Computed values

DFT-r2SCAN gives monoclinic La$_6$CN$_2$ (space group C2/m, monoclinic) a mean spins within spheres (C) of 0.03 μB.